With GAM, we obtain for Ca3RhCu [Pmmn, orthorhombic] (remark: doubtful: it relaxed to a cell whose proportions differ from the given one's by over 8%) a unit-cell volume of 267.5 Å³, a number of formula units Z of 2 and a volume per atom of 26.75 Å³.
Calculations on CrCoSeTe [P3m1, trigonal] with DFT-PBEsol yield a unit-cell volume of 70.85 Å³ and a number of atoms in the cell of 4.
Calculations on Ru2Nb3N5 [R-3m, rhombohedral] with PET-OMat-S (machine-learned potential) yield a unit-cell volume (hexagonal axes) of 314.6 Å³, a number of formula units Z of 3 and a volume per atom of 10.49 Å³.
With MS-PBEl, we obtain for Mn3W3Si2 [R32, rhombohedral] a unit-cell volume (hexagonal axes) of 307.3 Å³ and a number of atoms in the cell of 24.
Calculations on WAl [Fd-3m, cubic] with vdW-DF2 yield a unit-cell volume (Z = 8) of 256.2 Å³.
Calculations on KMgCdInSe2S2 [C2, monoclinic] with DFT (LDA) yield a unit-cell volume (16 atoms) of 419.9 Å³.
With r2SCAN+rVV10, we obtain for ScSbS3 [Pnma] a unit-cell volume (20 atoms) of 459.2 Å³.
Calculations on Sr6SiSn2 [P-62m] with DFT-PBEsol yield a unit-cell volume (Z = 1) of 318.4 Å³.
Calculations on BaNiSi [Cmce, orthorhombic] with r2SCAN+rVV10 yield a unit-cell volume (Z = 8) of 574.7 Å³.
With PET-OMAD-S (machine-learned potential), we obtain for Sc2MoGa5 [I4mm, tetragonal] a unit-cell volume (Z = 2) of 259.6 Å³ and a volume per atom of 16.22 Å³.
With DFT (r2SCAN), we obtain for Fe2O3 [R-3c, rhombohedral] (remark: doubtful: the run may have ended in a false, metastable or unconverged electronic or spin state) a unit-cell volume (hexagonal axes, Z = 6) of 261.4 Å³.
With r2SCAN+rVV10, we obtain for YPt3S4 [Pm-3n, cubic] a unit-cell volume (16 atoms) of 290.9 Å³.
Calculations on ZnGaPS [R3m, rhombohedral] with DFT-PBEsol yield a unit-cell volume (hexagonal axes) of 236.7 Å³, a number of atoms in the cell of 12 and a volume per atom of 19.72 Å³.
Calculations on Ir2RhAl3 [P-3m1] with LAK yield a unit-cell volume (Z = 1) of 81.32 Å³.
With PET-OMat-S (machine-learned potential), we obtain for fluorite-type LuH2 a unit-cell volume (12 atoms) of 126.1 Å³.
With MS0, we obtain for IrCuAl2 [Cmme] a unit-cell volume of 210.9 Å³, a number of atoms in the cell of 16 and a volume per atom of 13.18 Å³.
Calculations on Ac4O5Te [P-3m1, trigonal] with DFT (r2SCAN) yield a unit-cell volume of 215.0 Å³ and a number of atoms in the cell of 10.
With SOGGA, we obtain for Ba5Mg [C2/m, monoclinic] a unit-cell volume of 613.9 Å³ and a number of formula units Z of 2.
Calculations on Al5N2P2As [Imm2] with DFT-PBEsol yield a unit-cell volume of 320.3 Å³, a number of atoms in the cell of 20 and a volume per atom of 16.01 Å³.
Calculations on BeGa3SbTe4 [P1, triclinic] with DFT (r2SCAN) yield a unit-cell volume of 262.3 Å³ and a number of atoms in the cell of 9.
Calculations on Zr3S4 [I4132, cubic] with DFT (r2SCAN) yield a unit-cell volume (56 atoms) of 1104 Å³ and a volume per atom of 19.71 Å³.
With HSE06+D3(BJ), we obtain for NiPt2Se6 [R-3, rhombohedral] a unit-cell volume (hexagonal axes) of 496.3 Å³, a number of formula units Z of 3 and a volume per atom of 18.38 Å³.
With PET-OMat-S (machine-learned potential), we obtain for TaVMo2 [Cmmm, orthorhombic] a unit-cell volume of 126.2 Å³ and a number of atoms in the cell of 8.
With optB88-vdW, we obtain for NbGaCl6 [R-3, rhombohedral] a unit-cell volume (hexagonal axes) of 639.6 Å³ and a number of formula units Z of 3.